compound & space group & functional & unit cell volume (Z = 1) [Å³] \\
\hline
Ca3SiSe & No. 156 & BLYP & 155.2 \\